titanium (Im-3m) was studied in PBEsol, where its unit cell volume equals 32.89 Å³, its number of atoms in the cell equals 2 and its volume per atom equals 16.44 Å³.

Within r2SCAN, Ni₈Rh₆Pt (P-1) is found to have a cell volume of 186.4 Å³ and a number of atoms in the cell of 15.

Within EAM (force field), L12 PdAu₃ (Pm-3m) is found to have a volume of the unit cell (4 atoms) of 65.57 Å³.

Y₂Pd₉Cu (P4/mmm) was studied in r2SCAN, where its volume of the conventional unit cell equals 194.5 Å³, its number of formula units Z equals 1 and its volume per atom equals 16.21 Å³.

Within r2SCAN, Mo₂IrNi (Cmmm) is found to have a volume of the conventional unit cell (8 atoms) of 111.7 Å³.

Within HSE06, nickel(II) tungstate (P-1) (remark: not the ground state) is found to have a volume of the conventional unit cell (12 atoms) of 128.4 Å³.

Within r2SCAN+D3(BJ)+SOC, Rb₂CaThSe₄ (P2/m) is found to have a unit cell volume (Z = 1) of 255.5 Å³.

Within MACE-MPA-0 (machine-learned potential), WNi₃Mg₂ (P4/mmm) is found to have a unit-cell volume (Z = 1) of 83.52 Å³.

Co₂NiGe (P4/mmm) was studied in MACE-MPA-0 (machine-learned potential) (remark: doubtful: it relaxed to a cell whose proportions differ from the given one's by over 8%), where its volume of the conventional unit cell (4 atoms) equals 45.55 Å³.

Within PBEsol, Y₅TiZn₆ (Immm) is found to have a unit cell volume (24 atoms) of 491.0 Å³.

RuAgO₄ (I4₁/a) was studied in OFR2, where its unit cell volume (Z = 4) equals 299.2 Å³.

MgCu₂SnTe₄ (I-42m) was studied in PET-OMat-S+D3(BJ) (machine-learned potential), where its unit cell volume (16 atoms) equals 468.4 Å³.

La₂FeVO₆ (P-1) was studied in r2SCAN+U, where its cell volume equals 122.0 Å³ and its number of atoms in the cell equals 10.

Within PBEsol, AgCuZnGeTe4 (I-4) is found to have a unit-cell volume of 449.8 Å³ and a number of atoms in the cell of 16.

Within HSE06, PdCuGa₂ (P4/mmm) is found to have a cell volume (Z = 1) of 56.76 Å³.

Within PBEsol, In₂Mg (I4/mcm) is found to have a volume of the conventional unit cell of 293.1 Å³ and a number of formula units Z of 4.

K₂ReCl₃Br₃ (R3m) was studied in PBE, where its unit-cell volume (hexagonal axes) equals 842.2 Å³ and its number of atoms in the cell equals 27.

ZrNi₃Ge₂Si₂ (Pm) was studied in r2SCAN, where its conventional cell volume equals 114.4 Å³ and its number of atoms in the cell equals 8.

Hf2SSe3 (P21/m) was studied in MACE-MPA-0+D3(BJ) (machine-learned potential), where its unit cell volume (12 atoms) equals 279.5 Å³.

Within r2SCAN, Na₅BiO₅ (C2/m) is found to have a unit cell volume of 301.7 Å³, a number of atoms in the cell of 22 and a volume per atom of 13.71 Å³.

VSn₂I₆ (C2/m) was studied in r2SCAN+rVV10, where its unit cell volume equals 689.1 Å³, its number of atoms in the cell equals 18 and its volume per atom equals 38.28 Å³.

In₂AlGaO₆ (R3) was studied in PBE, where its volume of the unit cell (hexagonal axes) equals 337.8 Å³ and its number of formula units Z equals 3.

Ga₂SnO₄ (Ama2) was studied in r2SCAN, where its conventional cell volume (28 atoms) equals 417.5 Å³.

Within PBE, Ag2ZrWO6 (R-3) is found to have a unit cell volume (hexagonal axes) of 379.1 Å³ and a number of formula units Z of 3.